r2SCAN meta-GGA run on SnInPd₄Sr₂ (P3̄m1) finished: Sr 4d PDOS at E_F (states/eV/Sr atom) = 0.34, Pd 4d PDOS at E_F (states/eV/Pd atom) = 0.23, In 5s PDOS at E_F (states/eV/In atom) = 0.061, In 5p PDOS at E_F (states/eV/In atom) = 0.65, Sn 5s PDOS at E_F (states/eV/Sn atom) = 0.032, Sn 5p PDOS at E_F (states/eV/Sn atom) = 0.76
r²SCAN+D3(BJ)-ATM run on YScCu2O2Te2 (P4mm), on the lattice of YScCu2O2Se2 finished: lowest zone-centre optic mode frequency (negative when imaginary) = 79.30 cm-1, ε_∞ (isotropic average) = 9.357, directionally averaged long-wavelength refractive index = 3.059
r2SCAN meta-GGA run on SnCo₃La₂ (R3̄m) finished: Co quadrupolar coupling constant C_Q (absolute value) = 22.4 MHz, highest zero-field quadrupole resonance frequency of the Co nuclei = 4.45 MHz, principal component of the electric field gradient at the tin site = 12.9 ×10²¹ V/m², η of the EFG at Sn = 0.00
r2SCAN meta-GGA run on Pd2B (Pnnm), Bi substituting for Pd, 1 in 16 finished: DOS within ~0.4 eV of E_F = 0.247 states/eV per atom
r2SCAN meta-GGA run on Ti2Rh5GaB2 (P4/mbm) finished: resistivity–mean free path product along the worst axis = 85.6 ×10⁻¹⁶ Ω m²
r2SCAN meta-GGA run on BiSn₄Co (C2/c) finished: Curie point T_c = 80 K, mean-field estimate of the ordering temperature = 138 K, paramagnetic Curie–Weiss temperature = 138 K, magnon band width = 167 meV
MACE-MPA-0 (machine-learned potential) run on Al₅Os₆Mn (Cmmm) finished: bulk modulus B_0 = 274 GPa
r2SCAN meta-GGA run on Y2Ag3In (Fmmm) finished: perceptual lightness L* = 80, a* coordinate in CIELAB color space = 3, CIE 1976 b* coordinate = 14, CIELAB chroma C* = 14
r²SCAN+rVV10 run on PdK₂BrCl₃ (Amm2), T = 300 K finished: 50% thermal conductivity accumulation frequency at 100 nm grain size = 37 cm-1, 90% thermal conductivity accumulation frequency at 100 nm grain size = 104 cm-1
r²SCAN shifted to the HSE06 gap run on Cs2SrThO4 (P2/m) finished: long-wavelength refractive index = 1.86, high-frequency dielectric constant = 3.48, 589 nm refractive index = 1.90, birefringence in the long-wavelength limit = 0.053, optical birefringence at 589 nm = 0.056, Abbe number V_d = 38
PET-OMat-S (machine-learned potential) run on SrRhSi (P4/nmm), on the lattice of SrCoSi (remark: without LO-TO splitting) finished: maximum zone-center phonon frequency (no LO-TO splitting) = 370 cm-1
r2SCAN meta-GGA run on Dy₂TbLi₃Se₆ (C2/m) (remark: 4f levels left out) finished: hull distance = 0.0 meV/atom, theoretical density = 5.84 g/cc
r2SCAN meta-GGA run on LiBeP (P4/nmm), (100) surface, ending in half a plane of LiBeP over LiBeP, from the bulk band edges finished: E_vac − E_CBM = 3.0 eV
r2SCAN meta-GGA run on Cu₂Sr₂TeO₆Br₂ (P2₁/c) finished: site-averaged Cu spin moment (incl. induced contributions) = 0.90 μB
r2SCAN meta-GGA run on BeAg2PbTe4 (Ama2) finished: cell volume per atom = 31 Å3/atom
r2SCAN meta-GGA run on AgCNS (Pnnm), -1.5% (001) biaxial strain finished: lowest zone-centre optic mode frequency (negative when imaginary) = 11.77 cm-1
r²SCAN+rVV10 run on UHCl2 (P63/mmc) finished: hull distance = 19 meV/atom, cohesive energy E_c = 4.45 eV atom⁻¹, theoretical density = 6.01 g/cc, energy of formation including the spin-orbit interaction = -1.666 eV atom⁻¹
DFT (PBEsol) run on CaCu2In (P4/mmm) finished: cell volume per atom = 19 Å3/atom
rev-vdW-DF2 run on PtZrSe₂Te₂ (Cm) finished: cell volume per atom = 26 Å3/atom
HSE06 hybrid DFT run on MoRe₂Se₄Te₂ (P3m1) finished: DOS within ~0.2 eV of E_F = 0.364 states/eV per atom
r2SCAN meta-GGA run on Nb3Sb2Te5 (I-43m) finished: highest polar longitudinal optical phonon frequency = 232 cm-1
r²SCAN + spin-orbit coupling run on BiYCaSe₄ (P2/m) finished: valence-band spin splitting = 0.00 meV, spin-splitting parameter α of the valence band = 0.00 eV Å, SOC-induced conduction-band spin splitting = 0.00 meV, spin-splitting parameter α of the conduction band = 0.00 eV Å
r²SCAN+rVV10 run on Al-terminated Ti₂AlC(0001)/Ag(111) interface finished: reversible work per unit area to separate the interface into two free surfaces = 2.36 J m-2, work of adhesion (limited to the metal's work of cohesion) = 2.36 J m-2, contact angle θ = 25 °, interfacial distance = 2.21 Å
LC-ωPBE run on IrYF6 (R-3) finished: calculated E_g (direct) = 10.62 eV
r²SCAN and r²SCAN+rVV10 run on Ba2ZnP2 (Cmc21) finished: highest polar longitudinal optical phonon frequency = 308 cm-1
r²SCAN+rVV10 run on non-crystalline H₉Si₉₁ (2.272 g/cm3) (remark: a learned potential made the glass) finished: harmonic heat capacity at 100 K = 0.302 J/g·K, harmonic heat capacity at 150 K = 0.472 J/g·K, harmonic heat capacity at 200 K = 0.600 J/g·K, harmonic heat capacity at 250 K = 0.689 J/g·K, harmonic heat capacity at room temperature = 0.751 J/g·K, harmonic heat capacity at 400 K = 0.825 J/g·K
r2SCAN meta-GGA run on Zn₁₇ZrY (R3m) finished: net magnetization = 0.0 μB/atom
r2SCAN meta-GGA run on MnCaSrS₃ (Cmcm) finished: electron effective mass along a = 0.51 m_e, electron mass parallel to the b-axis = 0.81 m_e, electron mass parallel to the c-axis = 0.94 m_e
AM05 run on IrZr (Cmcm) (remark: doubtful: it includes the strain energy of another functional's geometry) finished: formation energy from the elements = -0.7 eV atom⁻¹
r2SCAN meta-GGA run on PdCoY₃ (C2/m) finished: largest local spin moment inside an integration sphere = 1.00 μB
r2SCAN meta-GGA run on SnInRh₃S₂ (R3̄m) finished: cell volume per atom = 18 Å3/atom
r2SCAN meta-GGA run on Zn₅Ir₂La₅ (C2/m) finished: absorptive part of the interband relative permittivity at 3 eV = 12, absorptive part of the interband relative permittivity at 5 eV = 6.3